Computed values

crystal	symmetry	case	theory	result
Hf-Au-Ga compound Hf₂AuGa₃	Cm	-	r²SCAN	unscreened free-carrier plasma energy ħω_p 3.57 eV; minimum principal-axis bare plasma energy ħω_p,min 3.24 eV; lowest plasmon excitation energy 15.03 eV; solar absorptance αs (opaque) 45 %; luminous transmittance T_lum for a 10 nm thin film 22 %; width of the photon-energy range with hyperbolic dispersion 0.00 eV
Nb-Co-Al compound NbCo₄Al	F4̄3m	Ta_Nb center, 1 in 4	LDA	electronic DOS in a window of about ±0.4 eV centered on the Fermi energy 1.192 states/eV per atom; net spin magnetic moment per cell 0.001 Bohr magnetons; largest on-site spin moment 0.000 Bohr magnetons
Ni-Cu-Al compound NiCuAl₂	Cmme	-	r²SCAN	V/N 12.4 Å^3/atom
sodium lithium iron fluoride Na₄LiFeF₈	Cmmm	-	r2SCAN+U	calculated Eg 3.77 eV
calcium indium arsenide CaIn₂As₂	R3̄m	-	r2SCAN+rVV10	root-mean-square displacement of Ca along one axis at 298 K 0.107 Å; root-mean-square displacement of In along one axis at 298 K 0.105 Å; root-mean-square displacement of As along one axis at 298 K 0.098 Å
niobium rhodium germanide NbRhGe	F4̄3m	at 600 K	r²SCAN	size of cubic forces relative to harmonic forces in per cent for classical thermal motion 17; percentage contribution of four-phonon processes to the scattering of heat-carrying phonons 10; percentage contribution of tunneling to thermal conductivity 1
titanium iridium silicide Ti₂IrSi₂	P4/mbm	-	BLYP	V/N 15.4 Å^3/atom
Rb₄GeSiO₆	Cm	-	r2SCAN+SOC	valence-band spin-splitting energy 1 meV; energy separation of the spin-split conduction bands 0.00 meV
C₇H₈N₂S	P2₁/c	-	r2SCAN+rVV10	number of electrons in occupied 2p states per C atom 2.7; occupied C 2p band center relative to the valence band maximum -4.86 eV; number of electrons in occupied 1s states per H atom 0.6; occupied H 1s band center relative to the valence band maximum -6.45 eV; number of electrons in occupied 2p states per N atom 3.9; occupied N 2p band center relative to the valence band maximum -5.93 eV
Sc-Ag-Au compound Sc₂AgAu₂	P4/mbm	-	r²SCAN	EFG Vzz (Sc) 2.89 ×10²¹ V/m²; Sc quadrupolar asymmetry parameter ηQ 0.50; absolute value of the nuclear quadrupole coupling constant of scandium 15.4 MHz; Sc NQR frequency ν_NQR (highest line) 3.20 MHz; EFG Vzz (Ag) 12.8 ×10²¹ V/m²; Ag quadrupolar asymmetry parameter ηQ 0.00
La-Cu-Ga compound La₂CuGa₁₀	I4/mmm	-	r²SCAN	CIELAB lightness 84; CIELAB red-green coordinate a* 1; b* 0.00; C* 1
KSH	P21/m	-	r²SCAN	Fröhlich coupling constant α for electrons 3.05; polaron binding energy for electrons 77 meV; electron polaron mass 0.80 mₑ; Fröhlich coupling constant α for holes 5.61; averaged LO-phonon energy ELO 24 meV